r2SCAN+rVV10 with HSE06 band edges run on RuAl(110) (Pm-3m) contact on BaAgSb(11-20) (P63/mmc) (remark: this method failed a lab check: a barrier's change between two metals on one substrate) finished: Ec − EF at the interface = 0.33 eV, EF − Ev at the interface = 0.03 eV
HSE run on IrNa2SiO6 in P21/c finished: theoretical VBM–CBM gap = 1.47 eV
HSE run on Bi6NpO12 in R-3 finished: ΔHf = -1.52 eV/atom
r²SCAN run on MnBaP in P4/nmm finished: total magnetic moment per atom = 0.65 μB/atom
r²SCAN run on PdCaBa2O6 in Fm-3m finished: Vzz at the Ba nucleus = 0.00 ×10²¹ V/m², Vzz at the Ca nucleus = 0.00 ×10²¹ V/m², Vzz at the Pd nucleus = 0.00 ×10²¹ V/m², Vzz at the O nucleus = 8.79 ×10²¹ V/m², quadrupole asymmetry parameter for oxygen = 0.00, O NQCC (absolute value) = 5.44 MHz
r²SCAN run on Tl2ZnHf4C2 in R3m finished: mass per unit volume = 12.42 g/cm^3, energy above the lowest-energy combination of other phases = 153 meV/atom, cohesive energy per atom = 5.65 eV/atom, D(EF) = 0.50 per eV per atom
r²SCAN run on HfPt2Si in Cmcm finished: average Pt Bader charge = -1.31 e, average Hf Bader charge = 1.90 e, average Si Bader charge = 0.71 e
r2SCAN+rVV10 run on (22-1)-oriented NaKSb2Se4 surface in P2/c finished: surface energy = 0.32 J/m²
r2SCAN+rVV10 run on I4/mmm MoSi2(001) on I41md NbAs(001) finished: d_min (film–substrate) = 2.40 Å
r²SCAN run on Pt6La2Si in P-3m1 finished: ΔHf = -1.08 eV/atom
r²SCAN run on Ni4CBi2 in I4/mmm finished: reflectance trough wavelength = 410 nm, reflectivity at the dip wavelength = 47 %
r²SCAN run on zinc-blende GaAs in F-43m, Si on Ga's site next to a vacancy of Ga finished: minimum computed energy of the pair at 5.67 Å relative to the pair at its shortest separation (total charge -2) = 0.25 eV
r²SCAN run on Ir2CoSr2 in Immm finished: magnitude of the Co spin magnetic moment with spin-orbit coupling = 1.95 μ_B
HSE run on Rb4Sc3USe8 in R-3m finished: theoretical VBM–CBM gap = 0.68 eV
r2SCAN+rVV10 run on PdIrBa6 in C2/m finished: Vzz at the Pd nucleus = 1.84 ×10²¹ V/m², quadrupole asymmetry parameter for palladium = 0.48, Pd NQCC (absolute value) = 29.3 MHz, highest-frequency Pd NQR line = 8.45 MHz
r²SCAN run on NbB/Ge(111) Schottky contact finished: interfacial energy = 1.26 J/m²
HSE06 with spin–orbit coupling run on ZnBaOTe in P63mc, free holes finished: (PF/τ)_max (300 K) = 3.8 ×10¹⁰ W/(m K² s), (PF/τ)_max (600 K) = 10 ×10¹⁰ W/(m K² s), (PF/τ)_max (900 K) = 17 ×10¹⁰ W/(m K² s)
r2SCAN shifted to the HSE06 gap run on CrTlO4F in C2/m finished: zero-frequency electronic refractive index = 2.01, electronic part of the relative permittivity (εel) = 4.05, n(589 nm) = 2.11, long-wavelength birefringence = 0.099, birefringence (λ = 589 nm) = 0.128, Abbe value = 13
HISS run on (110)-oriented HfS surface in I41md, 13.1-Å-thick slab finished: surface ionization energy = 2.97 eV
r2SCAN+rVV10 run on SbTeCl in P63mc finished: energy above the convex hull = 4 meV/atom, cohesive energy per atom = 2.76 eV/atom, mass per unit volume = 5.05 g/cm^3, energy of formation including the spin-orbit interaction = -0.546 eV/atom
HSE run on C10H16N2O8Pd in P1 finished: theoretical VBM–CBM gap = 4.57 eV
r²SCAN run on Bi2CaB4O10 in P-1 finished: theoretical smallest direct gap including spin–orbit coupling (SOC) = 3.54 eV
r²SCAN run on CoHf in Immm finished: mass per unit volume = 12.5 g/cm^3
r2SCAN+rVV10 run on NpTl2GeS4 in P2/m finished: Tl 6s electron count per atom (filled states) = 1.9, Tl 6s-band center vs. VBM (occupied states) = -4.71 eV, Tl 6p electron count per atom (filled states) = 0.9, Np 6d electron count per atom (filled states) = 2.3, Np 5f electron count per atom (filled states) = 3.9, Np 5f-band center vs. VBM (occupied states) = -1.20 eV